DFT results

Calculations on Cr3CoB3 (Cmcm) with r²SCAN yield a net moment of 0.00 μB/formula unit. Calculations on NpCuSe2 (P21/c) with GGA-PBEsol yield a net moment of 4.0 μB/formula unit. With GGA-PBEsol, we obtain for Er4Co4B3C (Fmmm) (remark: another spin order may be lower) a net moment of 13.13 μB/formula unit. With r²SCAN+rVV10, we obtain for CuIn2AsS2 (I-4m2) a net moment of 0.00 μB/formula unit. Calculations on Ni9O10 (P-1) with r²SCAN+U+rVV10 yield a net moment of 0.00 μB/formula unit. Calculations on CrPS4 (C2/m) with rVV10 (remark: other calculations of this phase find no net moment) yield a net moment of 3.0 μB/formula unit. Calculations on SrSc7As4S4 (R-3m) with r²SCAN yield a net moment of 0.00 μB/formula unit. With r²SCAN+rVV10, we obtain for beryllium diphosphide (BeP2) (I41/amd) a net moment of 0.00 μB/formula unit.